We ran r2SCAN with HSE06 band edges on Ce substituting for Lu (Ce_Lu) in orthorhombic lutetium molybdate and found that its zero-phonon line (ZPL) for hole capture at q = 0 is 3.18 eV, its lattice relaxation energy for hole capture by the 0 charge state is 1.03 eV, its average vibrational quantum for hole capture by a center of charge 0 is 85 meV, its lower bound on the HR factor for hole capture at charge 0 is 12.1, its classical activation barrier to radiationless hole capture at a centre of charge 0 is 1.11 eV and its peak emission energy Eem for hole capture at charge 0 (if radiative) is 2.14 eV.